Ho on GaSb(110); r²SCAN with HSE06 band edges (remark: this method failed a lab check: a barrier's change between two contacts on one III–V crystal; this method failed a lab check: a barrier's change between two nitrides or other such compounds on Si or Ge; 4f levels left out); electron barrier height: 0.265 eV; hole barrier height: 0.272 eV
tetragonal AgCuCdSiSe4 (I-4); DFT (PBEsol); bulk modulus: 64 GPa
orthorhombic AuAsS (Pca21); r²SCAN+rVV10; density-of-states mass m_d* for holes: 1.3 m₀; effective valence band density of states (300 K): 3.8e+19 per cm³; E(VB) − E(VB−1): 0.46 eV
EuAgW2O8 (C2/m); r2SCAN meta-GGA; magnitude of the Eu spin magnetic moment with spin-orbit coupling: 5.93 μB; total spin magnetic moment with spin-orbit coupling: 5.98 μB per formula unit